orthorhombic Pt1 Rh5 Zn6 (Cmmm); r2SCAN meta-GGA; Rh 4d PDOS at E_F (states/eV/Rh atom): 0.65; Pt 5d PDOS at E_F (states/eV/Pt atom): 0.25; Zn 3d PDOS at E_F (states/eV/Zn atom): 0.018
VRuRh4 (Cmmm); r2SCAN meta-GGA; V 3d PDOS at E_F (states/eV/V atom): 0.57; Ru 4d PDOS at E_F (states/eV/Ru atom): 0.89; Rh 4d PDOS at E_F (states/eV/Rh atom): 0.84